We ran DFT (r2SCAN) on OsRu3Sn2TaY (R3m, rhombohedral) and found that its cell volume (hexagonal axes) is 403.7 Å³ and its number of atoms in the cell is 24.
We ran DFT (r2SCAN) on Ge4LaNi9 (I4/mcm, tetragonal) and found that its cell volume is 733.0 Å³ and its number of atoms in the cell is 56.
When CsIO6Pt (P312, trigonal) is calculated with WC, the cell volume (9 atoms) is 160.6 Å³ and the volume per atom is 17.85 Å³.
When Ga3S2SbSe4 (Cm, monoclinic) is calculated with DFT (r2SCAN), the cell volume is 528.0 Å³ and the number of atoms in the cell is 20.
We ran PET-OMat-S (machine-learned potential) on CMo2N2Zr (I4/mmm, tetragonal) and found that its cell volume (12 atoms) is 132.0 Å³.
We ran r2SCAN+rVV10 on KPRa (Pnma, orthorhombic) and found that its cell volume (Z = 4) is 471.6 Å³.
We ran DFT (LDA) on LaO2 (C2/m, monoclinic) and found that its cell volume (Z = 4) is 178.6 Å³.
When BiCaCoLa2 (Imma, orthorhombic) is calculated with SevenNet-l3i5 (machine-learned potential), the cell volume is 625.5 Å³ and the number of formula units Z is 4.
We ran DFT (r2SCAN) on Co15Mn2Y2 (R-3m, rhombohedral) and found that its cell volume (hexagonal axes, Z = 3) is 733.6 Å³ and its volume per atom is 12.87 Å³.
We ran DFT (PBEsol) on CdSeTeZn (R3m, rhombohedral) and found that its cell volume (hexagonal axes) is 337.1 Å³ and its number of atoms in the cell is 12.
When NbTaZn6 (P4/mmm, tetragonal) is calculated with DFT (PBEsol), the cell volume is 116.1 Å³, the number of formula units Z is 1 and the volume per atom is 14.51 Å³.
When S3SeTiV (P3m1, trigonal) is calculated with rVV10, the cell volume is 116.8 Å³ and the number of formula units Z is 1.
We ran DFT (PBE) on O4TiV (Pmn21, orthorhombic) and found that its cell volume (12 atoms) is 137.9 Å³.
We ran DFT (r2SCAN) on Hg2S2SeZn (C2, monoclinic) (remark: doubtful: it relaxed to a cell whose proportions differ from the given one's by over 8%) and found that its cell volume is 286.2 Å³ and its number of atoms in the cell is 12.
When Fe3Ta2Zr (P4/mmm, tetragonal) is calculated with DFT (r2SCAN), the cell volume (6 atoms) is 89.70 Å³.
We ran DFT (r2SCAN) on Ag2CaPd (Cmcm, orthorhombic) and found that its cell volume is 327.4 Å³ and its number of atoms in the cell is 16.
We ran hybrid DFT (HSE06) on AsCoLa (I41md, tetragonal) (remark: doubtful: a missing or small moment may come from starting with too little spin, or none) and found that its cell volume (12 atoms) is 240.9 Å³ and its volume per atom is 20.08 Å³.
When AuTiZn4 (P6/mmm, hexagonal) is calculated with r2SCAN+SOC, the cell volume (Z = 1) is 89.39 Å³.
When MnRhSi (Pnma) is calculated with DFT (r2SCAN), the cell volume is 166.9 Å³ and the number of formula units Z is 4.
When Pt5Cu (P-62m) is calculated with DFT (r2SCAN), the cell volume (Z = 1) is 89.10 Å³ and the volume per atom is 14.85 Å³.
When TlC3H2S (P-1, triclinic) is calculated with DFT (r2SCAN), the cell volume (Z = 4) is 415.2 Å³.
When magnesium sulfate (I41/amd, tetragonal) is calculated with DFT (r2SCAN), the cell volume is 244.3 Å³ and the number of atoms in the cell is 24.
We ran DFT (PBE) on Na2Ca2SbAs (Pmm2) and found that its cell volume is 173.0 Å³ and its number of atoms in the cell is 6.
We ran DFT (r2SCAN) on AlGa4N6Y (Cm, monoclinic) and found that its cell volume is 291.6 Å³, its number of atoms in the cell is 24 and its volume per atom is 12.15 Å³.